{"formula": "RbNa2NpBr6", "sg": "#146", "xc": "r²SCAN+rVV10", "J_s [T]": 0.14}